Simulation summary

formula  symmetry  method  result
Al2PAs  R3m  SevenNet-l3i5 (machine-learned potential)  unit cell volume (hexagonal axes) 264.1 Å³; number of atoms in the cell 12; volume per atom 22.01 Å³
Ca3Ag2In  P4/mmm  PET-OMat-S (machine-learned potential)  unit cell volume (Z = 1) 160.6 Å³
Na2GeSi  C2/c  DFT (r2SCAN)  unit cell volume 770.2 Å³; number of formula units Z 8
Ba2OsC2  P-3m1  DFT (r2SCAN)  unit cell volume (5 atoms) 119.0 Å³; volume per atom 23.80 Å³
hexagonal CdSe  -  DFT (r2SCAN)  unit cell volume (4 atoms) 115.7 Å³
ScB4N5  I-4  PET-MAD-S 1.6+D3(BJ) (machine-learned potential)  unit cell volume 142.4 Å³; number of atoms in the cell 20; volume per atom 7.122 Å³
PbSeO3  P21/m  DFT-PBEsol  unit cell volume 156.4 Å³; number of formula units Z 2
RbCuAg2Se2  C2/m  r2SCAN+D3(BJ)-ATM  unit cell volume (Z = 2) 345.8 Å³
orthorhombic BaNi2P4  -  DFT (r2SCAN)  unit cell volume (14 atoms) 245.6 Å³
LuSc2Ru  I-42m  DFT (r2SCAN)  unit cell volume 697.6 Å³; number of formula units Z 8; volume per atom 21.80 Å³
HfZrAu2Al2  P-62m  PET-OMat-S (machine-learned potential)  unit cell volume 335.0 Å³; number of formula units Z 3
MgNb4Se8  C2/m  DFT (r2SCAN)  unit cell volume (Z = 2) 580.8 Å³
AuZn4Ga  P4/mmm  r2SCAN+SOC  unit cell volume (Z = 1) 92.64 Å³
SrAl2Se4  P4/nbm  MACE-MPA-0+D3(BJ) (machine-learned potential)  unit cell volume (14 atoms) 364.9 Å³
NaSbBr4  C2  r2SCAN+rVV10  unit cell volume 380.2 Å³; number of formula units Z 2
Fe2Sc2Sb2O9  Pbam  r2SCAN+U+rVV10  unit cell volume (Z = 2) 426.0 Å³; volume per atom 14.20 Å³
Sc3RuC4  Immm  DFT (LDA)  unit cell volume 176.1 Å³; number of atoms in the cell 16; volume per atom 11.01 Å³
Mg3SnSTeSe2  Cm  DFT (r2SCAN)  unit cell volume (16 atoms) 371.2 Å³
RhPd5  Cmmm  DFT-PBEsol  unit cell volume 172.5 Å³; number of atoms in the cell 12; volume per atom 14.37 Å³
Na2ZnSiSe4  I-4  r2SCAN+rVV10  unit cell volume 399.7 Å³; number of atoms in the cell 16; volume per atom 24.98 Å³
ScGeO  P4/nmm  DFT (r2SCAN)  unit cell volume (Z = 2) 93.60 Å³; volume per atom 15.60 Å³
CoAgAl2  Fm-3m  DFT-PBE  unit cell volume (Z = 4) 224.5 Å³
CSi11  Cm  PET-OMat-S (machine-learned potential)  unit cell volume (24 atoms) 442.4 Å³
PtCu24Al7  Imm2  DFT (r2SCAN)  unit cell volume (Z = 2) 775.0 Å³; volume per atom 12.11 Å³
Ti2TaSi2  P4/mbm  SevenNet-0 (machine-learned potential)  unit cell volume (Z = 2) 153.7 Å³
CuZn7Al7GeP8S8  Cm  hybrid DFT (HSE06)  unit cell volume (64 atoms) 1284 Å³
Pb2CaB6O12  R-3  hybrid DFT (HSE06)  unit cell volume (hexagonal axes) 791.9 Å³; number of atoms in the cell 63
TiNbAlC  P-3m1  DFT (r2SCAN)  unit cell volume (Z = 2) 113.8 Å³
Tl4Ta2S11  P-1  rVV10  unit cell volume (Z = 2) 894.9 Å³
HfZrNbSb  I4/mmm  DFT-PBEsol  unit cell volume (16 atoms) 323.9 Å³
Ba4BiSbAt2  P2/m  r2SCAN+rVV10  unit cell volume 376.4 Å³; number of atoms in the cell 8
wurtzite ZnS  -  r2SCAN+rVV10  unit cell volume 77.44 Å³; number of formula units Z 2